Computed values

| compound | symmetry | functional | remark | result |
|---|---|---|---|---|
| La4AsP2N | Cmcm | r2SCAN+rVV10 | has imaginary modes | lowest phonon frequency ω_min (imaginary shown as negative) -55 cm⁻¹ |
| Ag3SF | R3 | r²SCAN | has imaginary modes | lowest phonon frequency ω_min (imaginary shown as negative) -13 cm⁻¹; highest phonon frequency ω_max 307 cm⁻¹; frequency of the uppermost LO branch as q → 0 303 cm⁻¹ |
| monoclinic SrFeCr2O8 | C2/m, no. 12 | r2SCAN+U | has imaginary modes | lowest phonon frequency ω_min (imaginary shown as negative) -69 cm⁻¹; highest phonon frequency ω_max 998 cm⁻¹; frequency of the uppermost LO branch as q → 0 998 cm⁻¹ |
| tetragonal CaLaFeO4 | I4mm, no. 107 | r2SCAN+U | has imaginary modes | lowest phonon frequency ω_min (imaginary shown as negative) -124 cm⁻¹; highest phonon frequency ω_max 774 cm⁻¹; frequency of the uppermost LO branch as q → 0 734 cm⁻¹ |
| monoclinic CuZnF5 | C2/c, no. 15 | r²SCAN | has imaginary modes | lowest phonon frequency ω_min (imaginary shown as negative) -28 cm⁻¹; highest phonon frequency ω_max 614 cm⁻¹; frequency of the uppermost LO branch as q → 0 614 cm⁻¹ |
| orthorhombic BaMgSe2 | Cmcm, no. 63 | r2SCAN+rVV10 | has imaginary modes | lowest phonon frequency ω_min (imaginary shown as negative) -34 cm⁻¹; highest phonon frequency ω_max 352 cm⁻¹; frequency of the uppermost LO branch as q → 0 352 cm⁻¹ |
| Ni2In-type Rb2S | - | r2SCAN+rVV10 | has imaginary modes | lowest phonon frequency ω_min (imaginary shown as negative) -30 cm⁻¹; highest phonon frequency ω_max 236 cm⁻¹; frequency of the uppermost LO branch as q → 0 236 cm⁻¹ |
| monoclinic ZnP4 | P21/c, no. 14 | r²SCAN | has imaginary modes | lowest phonon frequency ω_min (imaginary shown as negative) -27 cm⁻¹; highest phonon frequency ω_max 494 cm⁻¹ |